1. TaW2SiGe [Pmc21]: PET-MAD-S 1.6 (machine-learned potential) conventional cell volume 305.7 Å³, number of formula units Z 4
2. HfMoO4 [C2/m]: r²SCAN+U conventional cell volume 145.6 Å³, number of formula units Z 2, volume per atom 12.13 Å³
3. Ag2Ni2Si2O7 [No. 40]: PBE+U conventional cell volume (Z = 4) 680.7 Å³, volume per atom 13.09 Å³
4. LaYOs2Ge2Si4 [No. 38]: HSE conventional cell volume (20 atoms) 364.2 Å³
5. Cr3Mn3In2 [No. 123]: r²SCAN conventional cell volume 130.9 Å³, number of formula units Z 1
6. CaI2 [No. 166]: r²SCAN+D3(BJ) conventional cell volume (hexagonal axes, Z = 3) 367.4 Å³, volume per atom 40.82 Å³
7. InAl3N4 [No. 8]: r²SCAN conventional cell volume 185.9 Å³, number of formula units Z 2
8. ordered Pt2ZnSi0.5Ge0.5 [No. 6]: GGA-PBEsol conventional cell volume 126.2 Å³, number of atoms in the cell 8
9. NaTbSe2 [R-3m]: r²SCAN+rVV10 conventional cell volume (hexagonal axes, 12 atoms) 303.1 Å³
10. V2Sn [No. 139]: GGA-PBEsol conventional cell volume 92.27 Å³, number of formula units Z 2
11. NbON [No. 61]: r²SCAN+rVV10 conventional cell volume 254.4 Å³, number of formula units Z 8
12. GeSeS [No. 59]: r²SCAN+rVV10 conventional cell volume 143.2 Å³, number of formula units Z 2
13. Ag2HgSnTe2Se2 [No. 5]: HSE06+D3 conventional cell volume 468.2 Å³, number of formula units Z 2
14. Ge2Al2O5 [No. 164]: rev-vdW-DF2 conventional cell volume (9 atoms) 100.2 Å³
15. Zr2Ga [I4/mcm]: r²SCAN conventional cell volume (12 atoms) 244.3 Å³, volume per atom 20.36 Å³
16. NbMoZn4Ga2 [No. 123]: r²SCAN conventional cell volume 117.1 Å³, number of atoms in the cell 8